DFT results

When magnesium metasilicate post-perovskite (space group Cmcm, orthorhombic) is calculated with DFT (r2SCAN), the band edge's slope at 300 K (conduction edge at a fixed lattice) is -0.30 meV/K, the band edge's zero point shift (conduction edge at a fixed lattice) is -290 meV and the band edge's shift at 300 K (conduction edge at a fixed lattice) is -331 meV. When rock-salt zinc monoxide is calculated with DFT (r2SCAN), the band edge's slope at 300 K (valence edge at a fixed lattice) is 0.16 meV/K, the band edge's zero point shift (valence edge at a fixed lattice) is 178 meV and the band edge's shift at 300 K (valence edge at a fixed lattice) is 196 meV.